Simulation summary

According to r²SCAN, rhombohedral Al₈Pd₆Mg (R3̄) has an average Bader volume per Mg atom of 5.5 Å³, an average Bader volume per Pd atom of 28.1 Å³ and an average Bader volume per Al atom of 8.5 Å³.

According to r²SCAN, rhombohedral ZrLa₂SrO₆ (R3) has an ω_max of 634 cm-1, a maximum longitudinal phonon frequency at the Gamma point of 625 cm-1, a ⟨ω_ph⟩ of 280 cm-1, a Debye characteristic temperature from the first moment of the phonon spectrum of 538 K, a largest frequency gap in the phonon band structure of 17 cm-1 and a zero-point vibrational energy (ZPVE) of 52.1 meV/atom.

At the LDA level, cubic SnIrNb (F4̄3m) (remark: doubtful) shows a reciprocal of the direction-averaged inverse hole effective mass of 0.374 m_0.

According to GGA-PBEsol, monoclinic MoW₄Nb (C2/m) (external pressure of 4 GPa) (remark: without LO-TO splitting) has a highest Γ-point phonon frequency of 278 cm-1.

According to HSE, ThRu4As10P2 (C2/m) has a calculated VBM–CBM gap of 0.4 eV.

At the r²SCAN+rVV10 level, monoclinic HgMg₁₁As₈ (Cc) (temperature: 300) shows a maximum directional lattice thermal conductivity at 300 K from the Boltzmann transport equation with r2SCAN of 1.16 W/m·K, an isotopically pure average lattice thermal conductivity at 300 K (r2SCAN, BTE) of 1.00 W/m·K, a four-phonon contribution to the total scattering rate of heat-carrying phonons at 300 K (BTE, r2SCAN) of 16.2 %, a phonon mean free path at 50% cumulative lattice thermal conductivity at 300 K (BTE, r2SCAN) of 11.6 nm, a lattice thermal conductivity along the a axis at 300 K from the Boltzmann transport equation with r2SCAN of 1.16 W/m·K and a lattice thermal cond. κ_latt ∥ b (T = 300 K, r2SCAN, Boltzmann eq.) of 0.85 W/m·K.

At the r²SCAN level, orthorhombic Ag₃TeF₈ (C222) shows a net spin moment with SOC of 0.97 μB per formula unit.

At the PBEsol+DMFT level, tetragonal NiZr₄Ge (P4/mcc) (external pressure of 6 GPa) shows a long-time d-shell moment in the paramagnet (maximum over sites) of 0.028 Bohr magnetons, a max. instantaneous d moment of 1.047 Bohr magnetons and a quasiparticle mass enhancement factor m*/m_b of 1.018.

At the r²SCAN level, cubic GaPdZr₆ (Pm3̄) shows a bulk modulus of elasticity of 109 GPa.

At the r²SCAN level, ruthenium-99 Mössbauer spectra of monoclinic RuLi₄SbO₆ (C2) shows a δ(Ru) relative to metallic Ru of -0.58 mm/s, a signed quadrupole coupling constant (QCC) of Ru of -1.43 mm/s, an electric field gradient V_zz at Ru of -18.4 ×10²¹ V/m² and a η_Q(Ru) of 0.08.

According to r²SCAN, monoclinic Ba₂RbP₅O₁₅ (Pc) has an electron effective mass m_n* (density of states) of 0.53 m_0, a 300 K effective density of conduction-band states N_C of 9.7e+18 cm⁻³, an energy separation between the two lowest conduction bands of 0.88 eV, a hole effective mass m_p* of 46 m_0, a m_dh* of 14 m_0 and a VB effective density of states at 300 K of 1.4e+21 cm⁻³.

At the r²SCAN+rVV10 level, triclinic Ti₃Te₅ (P1̄) shows a ΔE_f of -0.9 eV atom⁻¹.